Computed values

intermetallic Pt4Ni (I4/m, No. 87)
functional: PBEsol
volume of the unit cell: 142.1 Å³
number of formula units Z: 2
volume per atom: 14.21 Å³

NbPS (Immm, No. 71)
functional: PBE
unit cell volume: 196.4 Å³
number of atoms in the cell: 12
volume per atom: 16.37 Å³

CaZn2O3 (Pmn21)
functional: r2SCAN
volume of the unit cell: 601.9 Å³
number of formula units Z: 8

iron fluoride Fe2F5 (C2/c, No. 15)
functional: r²SCAN+U
unit cell volume (Z = 4): 370.2 Å³
volume per atom: 13.22 Å³

FeCoSi (P-3m1)
functional: PBEsol
unit cell volume (6 atoms): 63.28 Å³

strontium nickel arsenide SrNiAs2 (Cmcm, No. 63)
functional: r2SCAN
unit cell volume: 319.8 Å³
number of formula units Z: 4

intermetallic Y2PtGa3 (Cm, No. 8)
functional: r2SCAN
unit-cell volume: 238.1 Å³
number of atoms in the cell: 12

K2CaZr(C2O4)4·8H2O (I-4, No. 82)
functional: r2SCAN
unit cell volume: 1135 Å³
number of atoms in the cell: 104
volume per atom: 10.91 Å³